{"formula": "Fe2As", "sg": "F-43m", "xc": "r²SCAN", "formation energy relative to the convex hull [meV/atom]": 125, "cohesive energy of the solid [eV/atom]": 4.02, "DOS at the Fermi level [per eV per atom]": 0.46, "band value of the electronic specific heat coefficient [mJ/(mol K²)]": 3.24, "crystallographic density Dx [g cm⁻³]": 7.23}
{"formula": "MgHf3N4", "sg": "R-3m", "xc": "r2SCAN, quasi-harmonic to first order, at constant pressure, with the electrons' part, if any", "r2SCAN-calculated heat capacity Cp at room temperature [J/(mol K)]": 160.8}
{"formula": "intermetallic Y2Pd3AuSn4", "sg": "P-4m2, tetragonal", "xc": "r²SCAN", "formation energy relative to the convex hull [meV/atom]": 103, "cohesive energy of the solid [eV/atom]": 4.38, "DOS at the Fermi level [per eV per atom]": 0.40, "band value of the electronic specific heat coefficient [mJ/(mol K²)]": 9.5, "crystallographic density Dx [g cm⁻³]": 8.85, "energy of formation including the spin-orbit interaction [eV/atom]": -0.685}
{"formula": "nickel nitride (Ni3N)", "sg": "P6_322, hexagonal", "case": "+0.5% uniaxial strain along [1-100]", "xc": "PBEsol+DMFT", "Sommerfeld coefficient γ [mJ/(mol K²)]": 7.976}